Crystal, Space group, Case, Theory, Remark, Result
NaPrTe2, Fd-3m, I on Te's site, r2SCAN+rVV10 with HSE06 band edges, 4f levels left out, (+1/0) charge transition level above the VBM 1.60 eV; (+1/0) charge transition level below the CBM 0.02 eV
Hf4Ca3SrO12, Pm, "Nb on the Hf site, 2c site (0.49, 0.25, 0.96)", r2SCAN with HSE06 band edges, further charges may be stable, (0/-1) charge transition level above the VBM 4.91 eV; (0/-1) charge transition level below the CBM 1.16 eV; (-1/-2) charge transition level above the VBM 5.52 eV; (-1/-2) charge transition level below the CBM 0.55 eV
BaSi7N10, Pc, "antisite N on the Si sublattice, on the 2a site, fractional coordinates 0.42, 0.03, 0.34", DD-RSH-CAM, further charges may be stable, (-2/-3) charge transition level above the VBM 4.17 eV; (-2/-3) charge transition level below the CBM 2.14 eV
K2GeF6, P-3m1, F vacancy, DD-RSH-CAM, -, (+1/0) charge transition level above the VBM 9.38 eV; (+1/0) charge transition level below the CBM 4.09 eV; (0/-1) charge transition level above the VBM 9.71 eV; (0/-1) charge transition level below the CBM 3.76 eV